When tetragonal Fe2 Mn1 Pt1 (I4/mmm) is calculated with DFT (r2SCAN), the nearest-neighbour Fe–Fe distance is 2.59 Å and the closest Mn–Pt contact distance is 2.59 Å.
We ran r²SCAN+U on Ac2NiO4 (I4/mmm) and found that its closest Ni–O contact distance is 1.97 Å and its closest Ac–O contact distance is 2.50 Å.
When Zn9In3Ga2 (Immm) is calculated with DFT (r2SCAN), the nearest-neighbour Zn–Zn distance is 2.55 Å, the closest Zn–Ga contact distance is 2.63 Å and the closest Zn–In contact distance is 2.97 Å.
We ran r²SCAN+rVV10 on 4Ha-NbSe2 and found that its closest Nb–Se contact distance is 2.60 Å.
When tetragonal Al1 Ni4 P1 Pd1 (P4/mmm) is calculated with DFT (r2SCAN), the closest Ni–P contact distance is 2.22 Å and the closest Pd–Al contact distance is 2.56 Å.
When CsSeF6 (R-3m) is calculated with DFT (r2SCAN), the closest Se–F contact distance is 1.83 Å and the closest Cs–F contact distance is 3.12 Å.
When tetragonal ordered Hf0.5Ti0.5N (I41/amd) is calculated with DFT (r2SCAN), the closest Ti–N contact distance is 2.18 Å and the closest Hf–N contact distance is 2.20 Å.
When hexagonal Cu4 Hf3 Sn2 (P-62m) is calculated with DFT (r2SCAN), the nearest-neighbour Cu–Cu distance is 2.54 Å, the closest Hf–Cu contact distance is 2.59 Å and the closest Cu–Sn contact distance is 2.61 Å.
We ran DFT (r2SCAN) on tetragonal Li1 Rb1 Se2 Zn1 (I-4m2) and found that its closest Li–Se contact distance is 2.52 Å, its closest Zn–Se contact distance is 2.52 Å and its closest Rb–Se contact distance is 3.62 Å.
We ran DFT (r2SCAN) on ZrAs2O7 (Pnnm) and found that its closest As–O contact distance is 1.65 Å and its closest Zr–O contact distance is 2.06 Å.
We ran r²SCAN+U on brownmillerite La2Co2O5 and found that its closest Co–O contact distance is 1.95 Å and its closest La–O contact distance is 2.38 Å.
When tetragonal Ba1 Ga2 Y1 (P4/mmm) is calculated with DFT (r2SCAN), the nearest-neighbour Ga–Ga distance is 2.90 Å, the closest Y–Ga contact distance is 3.07 Å and the closest Ba–Ga contact distance is 3.58 Å.